Simulation summary

According to HSE06 hybrid DFT, orthorhombic ordered Cd0.75Hg0.25Te (Fmm2) (+1.5% axial strain in the [110] direction) has a computed minimum vertical band gap of 1.033 eV and a mh* (harmonic average over directions) of 0.182 mₑ. In experiments on Cd0.75Hg0.25Te (alloy, F-43m), the optical gap is 1.15 eV (film, electrodeposited as x = 0.72, annealed at 300 C with Hg loss, optical absorption).
According to r2SCAN meta-GGA, Cm3NbO7 (Cmcm) has a ΔE to next VB (same spin) of 0.00 eV.